DFT results

formula	symmetry	method	cell volume V [Å³]	number of atoms in the cell
BiNb₃O₁₀	P1̄	r2SCAN	694.4	56